First-principles data

r2SCAN+rVV10 run on YSi2(001) [I41/amd]/ZnTe(100) [F-43m] finished: shortest interfacial contact distance = 2.45 Å, interfacial dipole energy = -0.103 eV
r2SCAN+rVV10 run on Ag2O(100) [Pn-3m]/SrHBr(001) [P4/nmm] finished: shortest interfacial contact distance = 2.41 Å
r2SCAN+rVV10 run on NbAs(001) [I41md]/GeS(100) [Pnma] finished: shortest interfacial contact distance = 2.45 Å
r2SCAN+rVV10 run on Ag(100) [Fm-3m]/TlSe(110) [I4/mcm], coincidence cell 3 finished: shortest interfacial contact distance = 2.61 Å, interfacial dipole energy = 0.110 eV
r2SCAN+rVV10 run on RuAl(110) [Pm-3m]/Y2O3(110) [Ia-3] finished: shortest interfacial contact distance = 1.86 Å, interfacial dipole energy = 2.39 eV
r2SCAN+rVV10 run on GeO2(100) [P42/mnm]/Cu2O(110) [Pn-3m] finished: shortest interfacial contact distance = 1.86 Å
r2SCAN+rVV10 run on LaTe(100) [Fm-3m]/ScNiSb(110) [F-43m] finished: shortest interfacial contact distance = 2.63 Å, interfacial dipole energy = -1.13 eV
r2SCAN+rVV10 run on TiGa3(001) [I4/mmm]/NaHF2(01-12) [R-3m] finished: shortest interfacial contact distance = 2.11 Å, interfacial dipole energy = 2.48 eV
r2SCAN+rVV10 run on Pd2Si(10-10) [P-62m]/PbS(100) [Fm-3m] finished: shortest interfacial contact distance = 2.32 Å
r2SCAN+rVV10 run on YPd3(110) [Pm-3m]/LaLuO3(100) [Pnma] finished: shortest interfacial contact distance = 2.16 Å
r2SCAN+rVV10 run on W5Si3(101) [I4/mcm]/NiF2(101) [P42/mnm] finished: shortest interfacial contact distance = 1.84 Å, interfacial dipole energy = -0.50 eV
r2SCAN+rVV10 run on HgCdTe2(001) [P-4m2] [zincblende (100)]/Ca2Si(100) [Pnma] finished: shortest interfacial contact distance = 2.46 Å
r2SCAN+rVV10 run on Ti5Te4(110) [I4/m]/InNbO4(010) [P2/c] finished: shortest interfacial contact distance = 1.99 Å, interfacial dipole energy = -0.17 eV
r2SCAN+rVV10 run on Sr3P4(100) [Fdd2]/InP(110) [F-43m], coincidence cell 2 finished: shortest interfacial contact distance = 2.20 Å
r2SCAN+rVV10 run on C(100) [Fd-3m]/PbTiO3(100) [P4mm] finished: shortest interfacial contact distance = 1.43 Å
r2SCAN+rVV10 run on P-6m2 MoP(10-11) on R-3c InF3(0001) finished: shortest interfacial contact distance = 2.19 Å, interfacial dipole energy = -0.99 eV